{"compound": "Ga₂CuAg₂", "space_group": "I4mm", "method": "r2SCAN", "unit cell volume (10 atoms) [Å³]": 157.6}
{"compound": "Ni₄PdPt₃", "space_group": "Pmm2", "method": "PBEsol", "unit cell volume [Å³]": 102.8, "number of atoms in the cell": 8, "volume per atom [Å³]": 12.85}
{"compound": "Sn₂BaS₅", "space_group": "Pccn", "method": "B3LYP", "unit cell volume (Z = 4) [Å³]": 899.2}
{"compound": "Bi₃InBa₂", "space_group": "Pnma", "method": "r2SCAN", "unit cell volume [Å³]": 911.3, "number of formula units Z": 4}
{"compound": "Nb2AlW12", "space_group": "I4/m", "method": "PBEsol", "unit cell volume (Z = 2) [Å³]": 474.1}
{"compound": "A-type lutetia", "method": "MACE-MPA-0 (machine-learned potential)", "unit cell volume (Z = 1) [Å³]": 63.48, "volume per atom [Å³]": 12.70}
{"compound": "Al₅FeTi₄", "space_group": "P4/mmm", "method": "r2SCAN", "unit cell volume (Z = 1) [Å³]": 151.6}
{"compound": "GaIn₂Sb₃", "space_group": "C2/m", "method": "PET-OMAD-S (machine-learned potential)", "unit cell volume [Å³]": 621.1, "number of formula units Z": 4}
{"compound": "SnAlCuSe₄", "space_group": "I-4", "method": "r2SCAN", "unit cell volume (Z = 2) [Å³]": 349.4}
{"compound": "Sc4AuIn3", "space_group": "P4/mmm", "method": "PET-MAD-S 1.6 (machine-learned potential)", "unit cell volume (8 atoms) [Å³]": 171.9, "volume per atom [Å³]": 21.49}
{"compound": "B₆N₅P", "space_group": "R32", "method": "rVV10", "unit cell volume (hexagonal axes) [Å³]": 378.6, "number of formula units Z": 3}
{"compound": "MgHg3Te4", "space_group": "P-43m", "method": "RPBE", "unit cell volume [Å³]": 293.2, "number of atoms in the cell": 8}